We ran r2SCAN on Ba8BiV15O40(SeO3)8 (Pm) and found that its cell volume V is 1379 Å³, its number of atoms in the cell is 96 and its volume per atom is 14.36 Å³.

When cubic Sn7Si (P-43m) is calculated with GFN1-xTB (tight binding), the cell volume V is 259.8 Å³ and the number of formula units Z is 1.